Simulation summary

V₂SSeTe₂ (P3m1, No. 156) by BEEF-vdW => unit cell volume (6 atoms) 143.1 Å³
NaGaS₂ (Pna2₁, No. 33) by r2SCAN => unit cell volume 369.3 Å³, number of formula units Z 4, volume per atom 23.08 Å³
HfTi3MoN5 (R3m) by SevenNet-l3i5 (machine-learned potential) => unit cell volume (hexagonal axes) 307.2 Å³, number of atoms in the cell 30, volume per atom 10.24 Å³
Ca₆Ge₂SO (Fm3̄m, No. 225) by LDA => unit cell volume (40 atoms) 915.4 Å³
ordered In₀.₅Ga₀.₅N (P4̄m2, No. 115) by PET-OMAD-S (machine-learned potential) => unit cell volume 53.38 Å³, number of atoms in the cell 4
MgLaAu2Zn2 (P-3m1) by r2SCAN => unit cell volume 122.9 Å³, number of formula units Z 1
Sc₃ZrC₂NHF (R3m, No. 160) by r2SCAN => unit cell volume (hexagonal axes, Z = 3) 321.0 Å³
Gd₃Mg₅Ag (P6̄2m, No. 189) by PBE => unit cell volume 236.6 Å³, number of formula units Z 1, volume per atom 26.29 Å³